First-principles data

Within r2SCAN+U, Li3 Mn4 O12 Pa1 (Im-3, #204) is found to have a saturation magnetisation μ_0M_s of 0.74 T.
C₂HN₃PbS (Pbca, #61) was studied in r2SCAN+rVV10, where its closest C–H contact distance equals 1.08 Å, its closest C–N contact distance equals 1.33 Å, its closest C–S contact distance equals 1.74 Å and its closest Pb–N contact distance equals 2.44 Å.
La2 O1 Th1 (P4/nmm, #129) was studied in r2SCAN+rVV10, where its formation enthalpy equals -1.51 eV per atom.
Within WC, the (100) surface of MgIn2Ga2 (P4/mbm) (7.2 Å film) (remark: doubtful: it includes the strain energy of another functional's geometry) is found to have a surface formation energy of 0.70 J/m^2.